When KAuSe2O8 (P-1, triclinic) is calculated with r²SCAN, the lowest zone-centre optic mode frequency (negative when imaginary) is 57.73 cm^-1 and the mean long-wavelength refractive index is 1.714.